Simulation summary

Be2CuAlTe4 (space group I-42m), at a pressure of 4.5 GPa / HISS / lowest q = 0 optical phonon frequency ν_opt (minus sign if imaginary) 78.55 cm^-1
Ba3HfTa4O15 (space group Pc) / r2SCAN meta-GGA / incompressibility 163 GPa
delafossite YCuO2 (space group R-3m), Nb substituting for Cu, 14.3% Nb / PBEsol+DMFT (remark: doubtful: the cells may differ in a second way, such as a distortion that only some of them made, so their differences needn't come from the stated change) / maximum dynamically screened moment of a d shell in the paramagnetic state 1.604 Bohr magnetons / largest instantaneous d-shell moment m_inst 2.024 Bohr magnetons
Cs2S2O6 (cesium dithionate) (space group P63mc) / r2SCAN meta-GGA / static permittivity εs in the screened Coulomb potential of a point charge 5.5
Mg2Co3P (space group R-3m) / r2SCAN meta-GGA / interband ε2 at 0.5 eV 36 / interband ε2 at 0.75 eV 27 / interband ε2 at 1 eV 42 / interband ε2 at 1.25 eV 48 / interband ε2 at 1.5 eV 35 / interband ε2 at 2 eV 22
CoCu2 (space group P-3m1) / PET-OMat-S (machine-learned potential) / lowest q = 0 optical phonon frequency ν_opt (minus sign if imaginary) 101.3 cm^-1
Al0.71Si0.29O1.238N0.272 glass / r²SCAN with HSE06's shift (remark: a learned potential made the glass) / calculated Tauc band gap 5.497 eV / optical constant n at 633 nm 1.709
C7H7NO2 (space group P21) / r²SCAN+rVV10 / average volume of carbon atoms by Bader partitioning 8.8 Å^3 / average volume of hydrogen atoms by Bader partitioning 5.4 Å^3 / average volume of oxygen atoms by Bader partitioning 17.2 Å^3 / average volume of nitrogen atoms by Bader partitioning 14.3 Å^3